Crystal  Space group  System  Method  Remark  Result
Ag5Zn4Ga  #123  -  r2SCAN  -  bandwidth of hyperbolic dispersion 0.00 eV; mean imaginary part of the interband dielectric function from 800 to 2500 nm 24
PdSe2 (palladium diselenide)  #14  Se-site Br  r2SCAN+rVV10 with HSE06 band edges  further charges may be stable  (0/-) charge transition level above the VBM 0.75 eV; (0/-) charge transition level below the CBM 0.29 eV
CoPd2Ni9  #123  -  PBEsol  -  atomic volume 11.1 Å³ per atom
NiUO4  Imma  at 600 K  r2SCAN+U  -  κ_ph ∥ a 3.9 W/m·K; lattice thermal conductivity along the b axis 3.6 W/m·K; lattice thermal conductivity along [001] 2.9 W/m·K